{"formula": "PrOs4B4", "sg": "P42/n", "case": "gap: HSE06", "xc": "an index that was given by hand", "remark": "with an index that was given by hand", "reticle-induced offset in best focus between two pitches [nm]": 5.4, "layer thickness d (OD = 3, λ = 193 nm) [nm]": 48, "contrast of the reticle's dense line/space pattern [%]": 97.4, "n (film, λ = 193 nm)": 2.50, "193 nm k value of the film": 2.13}